Calculated properties

rVV10 run on ordered Nb2CSe0.5S0.5Te (Cm, no. 8), (100) biaxial strain, ε = +1% finished: lowest q = 0 optical phonon frequency ν_opt (minus sign if imaginary) = 87.89 cm-1
PBEsol run on Cu3Ti-type Cu3Sn, (010) biaxial strain, ε = -3.6% finished: lowest q = 0 optical phonon frequency ν_opt (minus sign if imaginary) = 97.61 cm-1
HSE06 run on Mg2ZnHg3Se3Te3 (Cm, no. 8) finished: lowest q = 0 optical phonon frequency ν_opt (minus sign if imaginary) = 29.31 cm-1
r2SCAN run on BeCu2SiS4 (I-42m, no. 121) finished: lowest q = 0 optical phonon frequency ν_opt (minus sign if imaginary) = 109.5 cm-1, one-third of the trace of the high-frequency dielectric tensor = 6.590, n∞ (orientational average) = 2.567
PET-OMAD-S (machine-learned potential) run on ordered Sn0.4Si0.1Ge0.5 (R3m, no. 160), under 2 GPa pressure finished: lowest q = 0 optical phonon frequency ν_opt (minus sign if imaginary) = 27.10 cm-1
PET-OMat-S (machine-learned potential) run on In2Al3P4Sb (R3m), +2% biaxial strain in the (11-20) plane finished: lowest q = 0 optical phonon frequency ν_opt (minus sign if imaginary) = 41.06 cm-1
r2SCAN run on L21 FeCo2Ga, ε_biax = +2.4% in the (001) plane, all other strains zero finished: lowest q = 0 optical phonon frequency ν_opt (minus sign if imaginary) = 201.1 cm-1
r2SCAN run on ordered Hf0.5Ti0.5SiO4 (C222, no. 21), uniaxial strain ε = -1.5% along [010] finished: lowest q = 0 optical phonon frequency ν_opt (minus sign if imaginary) = 122.9 cm-1, isotropic average of the lattice thermal conductivity tensor at 300 K = 5.284 W/mK, orientation-averaged phonon thermal conductivity at 300 K for isotopically pure material = 5.292 W/mK
r2SCAN run on Pb4CdSTe4 (R3m, no. 160) finished: lowest q = 0 optical phonon frequency ν_opt (minus sign if imaginary) = 23.87 cm-1
HSE06+D3(BJ) run on monoclinic ferrocene (C10H10Fe) finished: lowest q = 0 optical phonon frequency ν_opt (minus sign if imaginary) = 39.63 cm-1
HSE06 run on ordered In0.25Al0.75P0.25Sb0.75 (R3m, no. 160), uniaxial strain ε = -1% along [11-20] finished: lowest q = 0 optical phonon frequency ν_opt (minus sign if imaginary) = 42.82 cm-1
PBEsol run on ZrPtSi2 (Cmcm, no. 63) finished: lowest q = 0 optical phonon frequency ν_opt (minus sign if imaginary) = 86.07 cm-1